Calculated properties

Pd3Cu2Ag3 in #71 by DFT-r2SCAN -> unit cell volume 238.1 Å³, number of formula units Z 2
Mn2Ir in #227 by MACE-MPA-0 (machine-learned potential) -> cell volume 298.6 Å³, number of formula units Z 8
Ba2SnIn in #8 by DFT-r2SCAN -> volume of the unit cell (8 atoms) 377.3 Å³, volume per atom 47.16 Å³
ZnGeAsP in #24 by r2SCAN+rVV10 -> cell volume V 335.0 Å³, number of formula units Z 4, volume per atom 20.94 Å³
InAl2P3 in #156 by rVV10 -> conventional cell volume (Z = 1) 120.8 Å³
NaCl-type cerium monosulfide by DFT-PBEsol -> unit cell volume 175.4 Å³, number of atoms in the cell 8
GdCoSb in #62 by PBE+U -> volume of the conventional unit cell 248.9 Å³, number of formula units Z 4
Fe19As10 in #75 by DFT-r2SCAN -> volume of the conventional unit cell 410.1 Å³, number of formula units Z 1, volume per atom 14.14 Å³
Mg2AsTe2 in #194 by PET-MAD-S 1.6 (machine-learned potential) -> unit cell volume 255.2 Å³, number of atoms in the cell 10
6H-zinc(II) sulfide by PET-OMat-S (machine-learned potential) -> cell volume V 242.5 Å³, number of formula units Z 6
Zn8Se3STe4 in I-4m2 by DFT-PBEsol -> conventional cell volume (32 atoms) 789.7 Å³, volume per atom 24.68 Å³
RaGaSi5 in #62 by DFT-r2SCAN -> cell volume (28 atoms) 597.0 Å³, volume per atom 21.32 Å³
CdZn3S2Te2 in #6 by DFT (LDA) -> volume of the conventional unit cell 190.7 Å³, number of formula units Z 1
TeSe2 in #2 by r2SCAN+rVV10 -> volume of the unit cell 255.2 Å³, number of atoms in the cell 9
LaSc3Si3 in #14 by DFT-r2SCAN -> cell volume V 1183 Å³, number of formula units Z 8, volume per atom 21.12 Å³
CsNaS in P4/nmm by r2SCAN+D3(BJ) -> cell volume V (6 atoms) 177.5 Å³
ordered Ge0.5Si0.5C in #156 by DFT-PBEsol -> cell volume V 88.83 Å³, number of atoms in the cell 8, volume per atom 11.10 Å³
ordered SnS0.8Se0.2 in #71 by DFT-PBE -> cell volume V (20 atoms) 510.7 Å³
beta-tricadmium tellurate by DFT-r2SCAN -> cell volume (hexagonal axes, 60 atoms) 812.4 Å³
vacancy-ordered double perovskite rubidium hexachlorotitanate(IV) by DFT-r2SCAN -> conventional cell volume 994.1 Å³, number of atoms in the cell 36
Hf3SnN in #63 by DFT-r2SCAN -> unit cell volume (20 atoms) 351.6 Å³
cubic perovskite strontium tin oxide by DFT-PBEsol -> volume of the unit cell 67.12 Å³, number of atoms in the cell 5
Ag2In in #160 by DFT-HSE06 -> cell volume V (hexagonal axes) 177.9 Å³, number of atoms in the cell 9
iridium in #166 by rev-vdW-DF2 -> volume of the conventional unit cell (hexagonal axes, 9 atoms) 129.1 Å³, volume per atom 14.35 Å³
PbGe in #216 by DFT-r2SCAN -> cell volume (Z = 4) 255.9 Å³
Pb2ZnO2Cl2 in C2/m by r2SCAN+rVV10 -> conventional cell volume 276.9 Å³, number of atoms in the cell 14, volume per atom 19.78 Å³
ScAgSSe in #8 by optPBE-vdW -> cell volume (Z = 2) 170.7 Å³, volume per atom 21.33 Å³
Li2GeSiO5 in Cm by DFT-r2SCAN -> cell volume 250.6 Å³, number of formula units Z 2
CdHgSTe in #25 by Stillinger-Weber (force field) -> unit cell volume 232.1 Å³, number of formula units Z 2
PbSnSTe in #11 by DFT-PBEsol -> cell volume V (Z = 2) 225.8 Å³
TiFeSb in P4/nmm by DFT-r2SCAN -> unit cell volume 106.5 Å³, number of atoms in the cell 6
Al4Ge7Si2As3 in #115 by DFT-PBEsol -> unit cell volume 360.6 Å³, number of atoms in the cell 16